{"formula": "Zn8V", "sg": "I4/mmm", "xc": "r2SCAN", "unit cell volume (18 atoms) [Å³]": 253.5}
{"formula": "AuCuSr4", "sg": "P4/mmm", "xc": "PET-OMat-S (machine-learned potential)", "unit cell volume (6 atoms) [Å³]": 226.8}
{"formula": "Bi2CdSe4", "sg": "R-3m", "xc": "r²SCAN+rVV10", "unit cell volume (hexagonal axes, 21 atoms) [Å³]": 571.4}
{"formula": "NiCoNb2Hf2Ge4", "sg": "Cm", "xc": "PBEsol", "unit cell volume [Å³]": 308.1, "number of formula units Z": 2, "volume per atom [Å³]": 15.40}